## AlGa3N2AsSb (space group Pmm2)
SCAN results
remark: doubtful: it includes the strain energy of another functional's geometry
energy of mixing ΔE_mix (reference states: Al4N2AsSb and Ga4N2AsSb, both in space group Pmm2): 43.27 meV/atom